Simulation summary

r²SCAN gives Ca2MnB10 in Pbam a conventional cell volume (Z = 2) of 268.6 Å³.

r2SCAN+rVV10 predicts that CsW2O6 in Fd-3m has a conventional cell volume of 1093 Å³ and a number of formula units Z of 8.

HSE predicts that Na$_{2}$ScCrO$_{4}$ in P2/m has a unit cell volume (8 atoms) of 87.76 Å³ and a volume per atom of 10.97 Å³.

r²SCAN predicts that Sr2SiS4 in P21/m has a cell volume (Z = 2) of 344.8 Å³.

r²SCAN predicts that Mo2GaC in P-6m2 has a unit-cell volume of 52.10 Å³, a number of atoms in the cell of 4 and a volume per atom of 13.02 Å³.

r²SCAN gives V$_{2}$CuSi in Ama2 a cell volume V of 202.4 Å³ and a number of atoms in the cell of 16.

r²SCAN gives Sr$_{4}$Rh$_{2}$ZrO$_{9}$ in P321 a unit cell volume of 663.8 Å³ and a number of atoms in the cell of 48.

r²SCAN gives LaAuIn2Si in Imm2 a cell volume V of 232.6 Å³, a number of atoms in the cell of 10 and a volume per atom of 23.26 Å³.

r2SCAN+rVV10 predicts that BaGeNa2Te4 in No. 121 has a conventional cell volume (16 atoms) of 515.4 Å³ and a volume per atom of 32.21 Å³.

r²SCAN gives AlB2-type VB2 in P6/mmm a volume of the conventional unit cell (Z = 1) of 23.34 Å³.

r2SCAN+D3(BJ) predicts that CuBO$_{2}$ in C2/c has a unit cell volume (16 atoms) of 168.3 Å³.

GGA-PBEsol gives Gd$_{3}$GaC in Pm-3m a cell volume V (Z = 1) of 113.5 Å³ and a volume per atom of 22.69 Å³.

GGA-PBE predicts that HfVFe$_{4}$ in P6$_{3}$/mmc has a unit cell volume (Z = 4) of 315.1 Å³.

r²SCAN gives Mg$_{8}$Ga$_{4}$TiO$_{16}$ in P-1 a unit cell volume (Z = 1) of 292.3 Å³.

r²SCAN predicts that AuBiO$_{2}$ in P6$_{3}$/mmc has a volume of the conventional unit cell (Z = 2) of 147.7 Å³ and a volume per atom of 18.47 Å³.

vdW-DF-C09 gives KCdCl3 in Pm-3m a volume of the unit cell of 138.2 Å³ and a number of atoms in the cell of 5.

r²SCAN predicts that ThRu$_{2}$P$_{2}$ in Pnma has a unit cell volume of 328.6 Å³, a number of formula units Z of 4 and a volume per atom of 16.43 Å³.

r²SCAN gives Au2InAlTe4 in I222 a unit cell volume of 517.8 Å³, a number of formula units Z of 2 and a volume per atom of 32.36 Å³.

optB86b-vdW gives Sc$_{2}$S in I4/mmm a volume of the unit cell (Z = 4) of 207.6 Å³ and a volume per atom of 17.30 Å³.

r2SCAN+D3(BJ) predicts that Ga$_{2}$TeSe in P-6m2 has a volume of the unit cell of 219.0 Å³, a number of formula units Z of 2 and a volume per atom of 27.38 Å³.

GGA-PBEsol predicts that Mn$_{3}$Pt$_{2}$Fe$_{3}$ in R-3m (remark: not the ground state) has a conventional cell volume (hexagonal axes) of 302.9 Å³ and a number of atoms in the cell of 24.

PET-MAD-S 1.6+D3(BJ) (machine-learned potential) gives 4H-CdI$_{2}$ a unit-cell volume (Z = 2) of 213.3 Å³.

revTPSS gives Ti$_{4}$MoC$_{5}$ in R-3m a unit-cell volume (hexagonal axes, 30 atoms) of 302.4 Å³.

GGA-PBE gives V$_{2}$Co$_{3}$RhGa$_{2}$ in P-4m2 a volume of the conventional unit cell of 100.2 Å³ and a number of atoms in the cell of 8.